- Ta₂WTe₃S₃ (space group Cm): LDA calculated E_gap 0.00 eV